DFT results

1. trigonal Sc6N (scandium nitride) (P-31m): r2SCAN total spin moment 0.00 μB/formula unit
2. monoclinic Tl2Mn2TiTe6 (thallium manganese titanium telluride) (C2/m): r2SCAN+rVV10 total spin moment 8.16 μB/formula unit
3. Y2HfTa2Ge4 (P21): r2SCAN total spin moment 0.00 μB/formula unit
4. Co6ZnGaPb4 (P6/mmm): PBEsol (remark: doubtful; another spin order may be lower) total spin moment 3.78 μB/formula unit
5. rhombohedral Sn2Te5 (tin telluride) (R-3m): r2SCAN total spin moment 0.00 μB/formula unit
6. AgAlO2 (P63/mmc): HSE06 total spin moment 0.00 μB/formula unit
7. tetragonal MgNiO2 (magnesium nickel oxide) (I4_1/amd): LDA (remark: not the ground state) total spin moment 0.97 μB/formula unit
8. SrHgF3 (P-3m1): r2SCAN total spin moment 0.00 μB/formula unit